First-principles data

Au<sub>12</sub>TiMg<sub>3</sub> (P4/mmm); r2SCAN meta-GGA; cell volume V 277.6 Å³; number of atoms in the cell 16; volume per atom 17.35 Å³
zinc-blende HgSe (F-43m); MACE-MPA-0+D3(BJ) (machine-learned potential); volume of the conventional unit cell 237.9 Å³; number of atoms in the cell 8; volume per atom 29.74 Å³